SrCaSn (Pnma), electrons; r2SCAN + spin-orbit coupling (remark: The undoped crystal's own electrons and holes change the coefficient by 10 μV/K or more up to 10¹⁸ per cm³ at 600 K and up to 10¹⁹ at 900 K, and the second set's often at heavier doping and lower temperature too. Those values hang on the gap, and on giving electrons and holes the same relaxation time. r2SCAN usually makes a gap too narrow. HSE06 gives these bands a gap of 0.64 eV); maximum PF/τ at 300 K with a Seebeck coefficient of at least 100 μV/K in magnitude: 3.5 ×10¹⁰ W/(m K² s); maximum PF/τ at 600 K with a Seebeck coefficient of at least 100 μV/K in magnitude: 26 ×10¹⁰ W/(m K² s)
C14H13Cl2NO4 (P-1); DFT-HSE06; computed band gap: 5.15 eV
Rb$_{2}$LuGaCl$_{6}$ (R$\bar{3}$); TM; conduction-band effective mass: 0.81 m_0
Li$_{5}$SbO$_{5}$ (C2/m), hole transport; r2SCAN + spin-orbit coupling; Seebeck coefficient S at T = 300 K and doping concentration 1e+18 cm⁻³: 710 μV/K; Seebeck coefficient S at T = 300 K and doping concentration 1e+19 cm⁻³: 513 μV/K; Seebeck coefficient S at T = 300 K and doping concentration 1e+20 cm⁻³: 325 μV/K; Seebeck coefficient S at T = 300 K and doping concentration 1e+21 cm⁻³: 174 μV/K
Mg$_{2}$Sn$_{2}$P$_{3}$As (C2), ε$_{biax}$ = +2.25% in the (001) plane; DFT-r2SCAN (remark: without LO-TO splitting); maximum zone-center phonon frequency (no LO-TO splitting): 345 cm-1
melt-quenched amorphous Ge$_{13}$Sb$_{9}$Te$_{78}$ (at.%); r2SCAN+rVV10 (remark: a learned potential made the glass); harmonic specific heat at 100 K: 0.173 J/g·K; harmonic specific heat at 150 K: 0.190 J/g·K; harmonic specific heat at 200 K: 0.197 J/g·K; harmonic specific heat at 250 K: 0.201 J/g·K; harmonic specific heat at 300 K: 0.203 J/g·K; harmonic specific heat at 400 K: 0.205 J/g·K
MnOCl (P2$_{1}$/m); r2SCAN+rVV10; compression modulus: 41 GPa
Li$_{6}$Be$_{3}$(BO$_{3}$)$_{4}$ (P$\bar{1}$); DFT-r2SCAN; single-crystal elastic constant C45: 2.5 GPa; single-crystal elastic constant C46: -3.9 GPa; single-crystal elastic constant C56: -30.2 GPa